DFT results

With r2SCAN, we obtain for the (101) facet of LaAg8Al4 [I4/mmm] (top layer a half-occupied layer of Ag, then Ag and Ag2Al2 and, on the other side, top layer a half-occupied layer of Ag, then LaAg2Al2) a mean surface energy of 1.11 J/m² and a mean tensile surface stress averaged over directions of 0.9 N/m.
With r2SCAN+U shifted to the HSE06 gap, we obtain for KCoSbF6 [P3] a refractive index at 589 nm (across c) of 1.65 and a refractive index at 589 nm (along c) of 1.56.
With r2SCAN, we obtain for Gd3NiAlS7 [P63] a gap slope with pressure of -23.0 meV/GPa, a calculated gap slope with log volume of 1.52 eV, a calculated least direct gap slope with log volume of 1.09 eV, a log moment slope with log volume of 0.03 and a hydrostatic bulk modulus of 66.0 GPa.
With r2SCAN, we obtain for the (110) surface of A15 V3Sb [Pm-3n] (ending in Sb over V and, on the other side, ending in V over V and V) a mean surface energy of 2.31 J/m² and a mean tensile surface stress averaged over directions of 3.8 N/m.
Calculations on the (11-20) facet of KZnSb [P-6m2] (4.5 Å thin film) with r2SCAN yield a surface electron affinity of 2.23 eV.
Calculations on TlCrSnS4 [Pm] with HSE06 yield a calculated least direct gap of 2.07 eV.
Calculations on Sc2RuAu [Fm-3m] with r2SCAN yield a density of 9.11 g/cm³, an energy above competing phases of 86 meV/atom, a cohesive energy of 5.15 eV/atom and a states at Fermi level of 0.54 per eV per atom.
Calculations on TiIn [P4/mmm] with r2SCAN yield a volume of 19.0 Å³/atom.
Calculations on ordered Rb0.5Li0.5VO3 [C2/c] with r2SCAN yield an electrons per atom (filled shells, Rb 4p) of 6.0, a band centre from the valence band top (filled shells, Rb 4p) of -8.37 eV, an electrons per atom (filled shells, V 3d) of 2.9, a band centre from the valence band top (filled shells, V 3d) of -2.94 eV, an electrons per atom (filled shells, O 2p) of 4.8 and a band centre from the valence band top (filled shells, O 2p) of -1.90 eV.
Calculations on HfBi [Cmcm] with r2SCAN yield a plasma frequency of 2.39 eV, a rms Fermi velocity of 3.36 ×10⁵ m/s, a resistivity times mean free path of 30.6 ×10⁻¹⁶ Ω m², a lowest plasma frequency of 1.96 eV, a highest plasma frequency of 2.60 eV and a resistivity times mean free path along best axis of 25.8 ×10⁻¹⁶ Ω m².
Calculations on AgCuSc2O4 [P-6m2] (absolute temperature 300 K) with r2SCAN yield a frequency below which heat is carried in 100 nm grains (50%) of 136 cm-1 and a frequency below which heat is carried in 100 nm grains (90%) of 314 cm-1.
Calculations on Na2PbRu3O8 [R3m] with r2SCAN yield a nearest neighbours (Ru–O) of 1.97 Å, a nearest neighbours (Na–O) of 2.19 Å and a nearest neighbours (Pb–O) of 2.22 Å.
Calculations on Sc5Ir4Al [P4/mmm] with r2SCAN yield a nearest neighbours (Sc–Ir) of 2.76 Å and a nearest neighbours (Sc–Al) of 2.90 Å.
Calculations on an O interstitial (O_i) in AgAuIn2O4 [P-6m2] with HSE06 (remark: further charges may be stable) yield a transition level above valence band (0/-1) of 0.12 eV and a transition level below conduction band (0/-1) of 0.61 eV.
Calculations on Bi3AuS5 [C2/m] with r2SCAN+rVV10 yield a volume of 25.1 Å³/atom.
Calculations on a neutral Y monovacancy (V_Y) in YRh3B2 [P6/mmm] (Y-rich) with r2SCAN yield a unrelaxed formation energy of 4.24 eV and a change of net moment of 0.0 μB.
With r2SCAN, we obtain for NaTl3W2O8 [P-3m1] an electrons per atom (filled shells, Tl 6s) of 1.9, a band centre from the valence band top (filled shells, Tl 6s) of -2.66 eV, an electrons per atom (filled shells, Tl 6p) of 0.5, a band centre from the valence band top (filled shells, Tl 6p) of -2.98 eV, an electrons per atom (filled shells, W 5d) of 3.2 and a band centre from the valence band top (filled shells, W 5d) of -3.96 eV.
Calculations on A15 Mo3Sn [Pm-3n] (+1.6% biaxial strain in the (110) plane) with PET-MAD-S 1.6 (machine-learned potential) yield a lowest optical phonon at the zone centre (negative if imaginary) of 97.44 cm⁻¹.
With PBEsol, we obtain for LaMgCo2 [Pmma] (remark: the magnetic order is undecided) a largest atomic moment of 1.31 μB, a magnetisation of 0.32 T, a size of the spin polarisation at Fermi level of 36 % and a lead of parallel spins over the best other order of 0.0 meV per magnetic atom.
Calculations on CsCd3Br7 [C2/m] with r2SCAN+rVV10 yield an energy above hull of 72 meV/atom, a cohesive energy of 2.56 eV/atom and a density of 5.10 g/cm³.
With r2SCAN+rVV10, we obtain for Pr4RuAg [F-43m] an elongation of the equilibrium shape of 1, a flatness of the equilibrium shape of 1, a mean surface energy of the equilibrium shape of 1.09 J/m², a formation energy of a 5 nm particle of 0.046 eV per atom, a sphericity of the equilibrium shape of 0.98 and a share of the equilibrium shape on {100} of 8.7 %.
Calculations on Ca2MgFe(CO3)4 [P-1] with r2SCAN+U yield an energy above hull of 1 meV/atom and a density of 3.08 g/cm³.
Calculations on LiH2PO4 [Pna21] with r2SCAN yield a gap slope with pressure of 96.0 meV/GPa, a calculated gap slope with log volume of -3.24 eV, a calculated least direct gap slope with log volume of -3.24 eV and a hydrostatic bulk modulus of 33.7 GPa.
With LDA, we obtain for NaZnSb (sodium zinc antimonide) [P63/mmc] (remark: doubtful: it includes the strain energy of another functional's geometry) an energy of formation of -0.28 eV/atom.
With r2SCAN+U, we obtain for KBaFeF6 [P312] a mean Bader charge (K) of 0.89 e, a mean Bader charge (Ba) of 1.76 e, a mean Bader charge (Fe) of 2.14 e and a mean Bader charge (F) of -0.80 e.
With r2SCAN, we obtain for Bi4MgO8 [P1] (remark: signs depend on the cell's orientation) a piezoelectric strain coefficient (d31) of -10.7 pC/N, a piezoelectric strain coefficient (d32) of 1.9 pC/N, a piezoelectric strain coefficient (d33) of 8.7 pC/N, a piezoelectric strain coefficient (d34) of 1.0 pC/N, a piezoelectric strain coefficient (d35) of -79.2 pC/N and a piezoelectric strain coefficient (d36) of -50.5 pC/N.
With r2SCAN with HSE06 band edges, we obtain for crystalline Ir3Ag on amorphous ZrO2 with 7 O/nm² between them (remark: a learned potential made the glass; doubtful) a hole barrier of 2.038 eV.
Calculations on Ga2Te5 [C2/m] with mTASK yield a density of states within about 0.2 eV of the Fermi level of 0.369 states/eV per atom.
Calculations on the (10-14) facet of MgB2N2 [R-3m] with r2SCAN yield a surface energy of 0.47 J/m2.
With r2SCAN, we obtain for Na4SnO4 (sodium orthostannate) [P-1] a hole mass (at 12° from [11−1]) of 13 m_e, a hole mass (at 5° from [101]) of 19 m_e and a hole mass (at 28° from [1−10]) of 40 m_e.
With HSE06@PBE, we obtain for the (110) surface of antifluorite Li2S [Fm-3m] (12.0 Å film) a calculated band gap of 4.51 eV.
Calculations on the (010) facet of AgInSeTe [Cc] (13.3 Å thin film) with HSE06 yield a calculated smallest direct gap of 1.604 eV.